Computed values

| Formula | Space group | Method | Spectral reflectance R(λ) at 450 nm [%] | Spectral reflectance R(λ) at 550 nm [%] | Spectral reflectance R(λ) at 633 nm [%] | Spectral reflectance R(λ) at 650 nm [%] |
|---|---|---|---|---|---|---|
| Ca2Pt4Ga3Bi | P-4m2 | r²SCAN | 50 | 63 | 66 | 65 |